Calculated properties

With r2SCAN+U, we obtain for Co2O(PO4) (space group C2/c) (at 300 K) a lattice thermal conductivity within one 100 nm grain (a) of 5.8 W/(m K), a lattice thermal conductivity within one 100 nm grain (b) of 5.3 W/(m K) and a lattice thermal conductivity within one 100 nm grain (c) of 4.4 W/(m K). With r2SCAN with spin–orbit coupling, we obtain for orthorhombic inverse perovskite Sr₃SiO (remark: The undoped crystal's own electrons and holes change the coefficient by 10 μV/K or more up to 10¹⁸ per cm³ at 600 K and up to 10¹⁹ at 900 K, and the second set's often at heavier doping and lower temperature too. Those values hang on the gap, and on giving electrons and holes the same relaxation time. r2SCAN usually makes a gap too narrow. HSE06 gives these bands a gap of 0.71 eV) a undoped conductivity over relaxation time (a, 300 K) of 6.1e-05 ×10¹⁸ per Ω m s, a undoped conductivity over relaxation time (a, 600 K) of 0.030 ×10¹⁸ per Ω m s, a undoped conductivity over relaxation time (a, 900 K) of 0.31 ×10¹⁸ per Ω m s, a undoped conductivity over relaxation time (b, 300 K) of 0.00011 ×10¹⁸ per Ω m s, a undoped conductivity over relaxation time (b, 600 K) of 0.040 ×10¹⁸ per Ω m s and a undoped conductivity over relaxation time (b, 900 K) of 0.37 ×10¹⁸ per Ω m s. Calculations on TiNb₅ (space group C2/m) with HSE (remark: without LO-TO splitting) yield a highest zone-center phonon frequency of 206 cm-1. Calculations on a SrBi₃(100) slab (space group Pm-3m) (terminated by a half-occupied layer of Bi over SrBi) with r2SCAN+rVV10 yield a tensile surface stress averaged over directions of 0.9 N/m.